Simulation summary

DFT (LDA) run on NbO₂ (No. 225) finished: N(E) within ~0.2 eV of EF = 1.152 states/eV per atom, Fermi velocity averaged over the Fermi surface = 1.942 10⁵ m/s, relative energy vs. the I41/a polymorph = 148.0 meV/atom
DFT-r2SCAN run on Ba₃Ag₂Zn₂ (No. 71) finished: Ba 5p electron count per atom (filled states) = 6.0, band center ε_5p − EF of occupied Ba states = -14.32 eV, Ag 4d electron count per atom (filled states) = 9.9, band center ε_4d − EF of occupied Ag states = -4.95 eV, Zn 3d electron count per atom (filled states) = 10, band center ε_3d − EF of occupied Zn states = -7.45 eV
r²SCAN shifted to the HSE06 gap run on Ba₈In₈O₁₉ (No. 8) finished: principal refractive index at 589 nm (axis close to the bc-plane normal) = 2.09, refractive index n along [010] at λ = 589 nm = 2.15, refractive index at 589 nm at 4° to the c axis = 2.18
r²SCAN+rVV10 run on glassy Al₀.₇₉Hf₀.₂₁O₀.₇₀₅N₀.₆ (remark: a learned potential made the glass) finished: mean Born charge of Al = 2.72 e, mean Born charge of Hf = 4.40 e, mean Born charge of N = -2.56 e, mean Born charge of O = -2.20 e
DFT-r2SCAN run on LaAg₁₀Zn₂ (No. 69) finished: EFG tensor eigenvalue Vzz for La = -1.78 ×10²¹ V/m², lanthanum electric field gradient (EFG) asymmetry parameter = 0.95, unsigned quadrupole coupling constant (QCC) of La = 8.89 MHz, highest-frequency La NQR line = 1.72 MHz, EFG tensor eigenvalue Vzz for Zn = -1.90 ×10²¹ V/m², zinc electric field gradient (EFG) asymmetry parameter = 0.09
DFT-r2SCAN run on Ba₂AuGe (No. 11) finished: density of electronic states at εF = 0.62 per eV per atom
r²SCAN+D3(BJ) run on Mo₂WVSe₅Te₃ (No. 6) finished: mean atomic volume = 22.3 Å³ per atom
DFT-HSE06 run on dittmarite-type KMgPO₄·H₂O finished: calculated minimum direct energy gap = 6.97 eV, calculated SOC-corrected band gap = 6.95 eV
r²SCAN+rVV10 run on C6H4AgN3O3 (P-1) finished: stiffness coefficient c11 = 49.4 GPa, stiffness coefficient c12 = 19.9 GPa, stiffness coefficient c13 = 28.1 GPa, stiffness coefficient c22 = 56.1 GPa, stiffness coefficient c23 = 28.0 GPa, stiffness coefficient c33 = 44.6 GPa
DFT-r2SCAN run on MgRhIn₄ (No. 140) (remark: metallic, and in good metals electrons carry most of the heat) finished: Pugh ratio (K/G) = 3.55, longitudinal acoustic velocity = 3.62 km s⁻¹, transverse sound velocity = 1.64 km s⁻¹, average elastic wave velocity vm = 1.85 km s⁻¹, ΘD = 197 K, minimum phonon thermal conductivity = 0.49 W/(m·K)
DFT-r2SCAN run on Ti₃Ni₄Ga (No. 123) finished: Re(ε) at 633 nm = 9.7, imaginary permittivity ε″ at 633 nm = 14
r²SCAN+rVV10 run on YMgScSe4 (Imma), at 300 K finished: 50% thermal conductivity accumulation frequency at 100 nm grain size = 52 1/cm, 90% thermal conductivity accumulation frequency at 100 nm grain size = 151 1/cm
r²SCAN+rVV10 shifted to the HSE06 gap run on NaAcSe₂ (No. 166) finished: optical absorption edge at 1 μm⁻¹ (direct transitions only) = 3.55 eV, calculated absorption threshold measured from the band-gap energy = 0.49 eV, optical absorption edge at 10 μm⁻¹ (direct transitions only) = 3.68 eV, α_direct at λ = 589 nm = 0.00 per μm, ideal solar cell efficiency η (thickness L = 0.5 μm, direct absorption) = 0.9 %
DFT-r2SCAN run on ordered Cu₃Ge₀.₇₅Si₀.₂₅ (No. 123) finished: density of electronic states at εF = 0.31 per eV per atom
DFT-r2SCAN run on CrSi₃ (No. 69) finished: magnetic moment per atom = 0.00 μB/atom
optB86b-vdW run on ZnS (P3m1), Ir substituting for Zn (site 1 of 8), 3.12% Ir (remark: doubtful: the moment doesn't fit the electron count, so bands are partly filled on this k-mesh) finished: total spin magnetic moment of the cell = 1.222 μ_B, maximum spin magnetic moment on a single atom = 0.664 μ_B
HSE06+BSE run on rutile HfO₂, biaxial ε∥ = -2%, (001) plane finished: binding energy of the first direct exciton = 0.403 eV, refractive index at 589 nm including excitonic effects = 2.160; vs lab value: unstrained HfO2 (phase not stated): refractive index = 1.95 (infrared)
DFT-r2SCAN run on K₃EuGe₂O₇ (No. 194) finished: local magnetic moment on Eu = 5.92 μ_B
DFT-HSE06 run on ZnSe, substitutional N impurity at the Se site next to a Zn vacancy defect (remark: the host may rearrange around N_Se–v_Zn(+1); N_Se–v_Zn can rearrange into a lower defect) finished: transition level ε(+1/−2) measured from the VBM = 0.71 eV, transition level ε(+1/−2) measured down from the CBM = 1.70 eV
r²SCAN+rVV10 with HSE06 band edges run on TiO₂(112) (I4₁/amd) on cubic SrTe(100) finished: valence-band offset (TiO₂ minus SrTe) = -3.06 eV, conduction-band offset (TiO₂ minus SrTe) = -1.67 eV
DFT-r2SCAN run on CoSbS₃ (No. 62), at 600 kelvin finished: 3rd-order/2nd-order force ratio in percent for thermal displacements with classical statistics = 23, percentage contribution of four-phonon processes to the scattering of heat-carrying phonons = 20, off-diagonal contribution to lattice thermal conductivity in percent = 14
r²SCAN + spin-orbit coupling run on Mg(NO3)2 (Pa-3), holes (remark: The holes are so heavy that they may hop rather than move in bands, which the calculation assumes) finished: thermoelectric power at 300 K and a carrier density of 1e+18 cm⁻³ = 902 uV/K, thermoelectric power at 300 K and a carrier density of 1e+19 cm⁻³ = 704 uV/K, thermoelectric power at 300 K and a carrier density of 1e+20 cm⁻³ = 505 uV/K, thermoelectric power at 300 K and a carrier density of 1e+21 cm⁻³ = 305 uV/K
DFT-r2SCAN run on ScInSn₂ (No. 123) finished: bandwidth of hyperbolic dispersion = 0.00 eV, ⟨ε2^inter⟩ (800–2500 nm) = 62
DFT-r2SCAN run on Pb₃S₂Se (No. 11) finished: minimum nearest-neighbour distance = 2.991 Å